DFT results

* MgCdTe2 (space group P-4m2), F on Te's site: HSE06 (+/-) transition level above the valence band 1.70 eV, (+/-) transition level below the conduction band 0.66 eV
* NdAlO$_{3}$ (space group No. 167): HSE06 (remark: 4f levels left out) computed E$_{gap}$ 5.75 eV
* amorphous tantalum titanium bismuth oxide (Ta$_{0.5}$Ti$_{0.4}$Bi$_{0.1}$O$_{2.2}$): r2SCAN+rVV10 (remark: a learned potential made the glass) vibrational specific heat (harmonic, T = 500 K) 0.424 J/g·K, vibrational specific heat (harmonic, T = 600 K) 0.440 J/g·K
* Cs$_{8}$HfMo$_{6}$O$_{24}$ (space group No. 12): r²SCAN bulk elastic modulus 25 GPa
* CdSnP$_{2}$ chalcopyrite, +1.5% shear, axes [110] and [001]: HSE06 lowest optical phonon frequency at Γ (imaginary shown as negative) 62.47 1/cm
* SrCrVO5 (space group C2/c): r2SCAN+U shifted to the HSE06 gap static index of refraction (electronic only) 2.12, ion-clamped dielectric constant 4.48, 589 nm refractive index 2.22, Δn (long-wavelength limit) 0.128, birefringence at 589 nm 0.154, direct absorption edge (α = 1 μm⁻¹) 2.58 eV
* alpha-As$_{2}$Te$_{3}$: rev-vdW-DF2 single-crystal elastic constant C11 47.1 GPa, single-crystal elastic constant C12 9.5 GPa, single-crystal elastic constant C13 11.3 GPa
* La2ZnPtO6 (space group P21/c), at 300 K: r²SCAN median mean free path of heat-carrying phonons 34 nm, median velocity of the phonons responsible for heat conduction 2.5 km s⁻¹, median heat-carrier lifetime 13 ps
* YHgTc$_{2}$O$_{8}$ (space group No. 164): HSE06 computed spin-resolved band gap (one channel) 2.02 eV
* Ti6Ga2C (space group Fm-3m): optPBE-vdW ΔE$_{f}$ -0.46 eV/atom
* Ag$_{2}$ZrSe$_{2}$S (space group No. 12): r²SCAN (remark: elastically unstable) C46 5.1 GPa
* YScV2O8 (space group I-4m2): r²SCAN E_above_hull 17 meV per atom, E$_{coh}$ 6.55 eV/atom, crystal density 4.02 g/cm3
* MgLaAgSi$_{2}$ (space group No. 119), neutral Ag-on-La antisite (Ag$_{La}$), 25-site supercell: MVS density of states within about 0.4 eV of the Fermi energy 0.272 states/eV per atom
* C13H9CoNO5 (space group C2/c, No. 15): r2SCAN+rVV10 m(Co) 2.55 μB
* Cd$_{2}$SrS$_{3}$ (space group No. 71): PET-MAD-S 1.6 (machine-learned potential) lowest optical phonon frequency at Γ (imaginary shown as negative) -34.05 1/cm
* L10 PtCo (space group No. 123): PBEsol+DMFT (remark: not the ground state) largest local d moment surviving at long times in the paramagnet 1.172 μB, maximum equal-time d-shell moment 1.760 μB, quasiparticle mass enhancement 1/Z 2.640
* InGeF$_{7}$ (space group No. 4): r²SCAN (remark: without LO-TO splitting) highest-frequency Γ mode without LO–TO splitting 684 1/cm
* MgNi$_{3}$Zn$_{2}$ (space group No. 123): r²SCAN minimum nickel–zinc bond distance d$_{min}$ 2.45 Å, minimum magnesium–nickel bond distance d$_{min}$ 2.65 Å
* rhombohedral MnTiO$_{3}$(01-12) deposited on orthorhombic FeP$_{2}$(001): r2SCAN+rVV10 work of separation W$_{sep}$ 1.89 J/m^2, shortest distance across the interface 1.71 Å, interfacial dipole shift -1.03 eV
* LiCaCoH$_{6}$ (space group No. 216), (110) facet, t$_{film}$ = 4.7 Å: r²SCAN CBM depth below vacuum 2.14 eV
* SrAg$_{2}$Te$_{2}$ (space group No. 164): r2SCAN and r2SCAN+rVV10 largest ω$_{LO}$ among the polar modes 162 1/cm
* Ag2HgGeTe2S2 (space group C2), N on S's site: r2SCAN+rVV10 with HSE06 band edges acceptor ionization energy (0/-) 0.13 eV, (0/-) acceptor level below the conduction band 0.73 eV
* HgCdS$_{2}$ (space group No. 31): r2SCAN and r2SCAN+rVV10 ion-clamped dielectric constant 7.10, ε$_{ion}$ 6.28, refractive index 2.66, birefringence 0.046, optical reflectivity at photon energies below E$_{g}$ 0.206, electronic polarisability 16.2 Å³ per formula unit
* ReI$_{3}$ (space group No. 11), O atom occupying an I lattice site (O$_{I}$), Wyckoff position 2e at (0.46, 0.25, 0.56), chemical potentials fixed by the host's decomposition products: r2SCAN+rVV10 with HSE06 band edges formation energy with the Fermi level at midgap 1.37 eV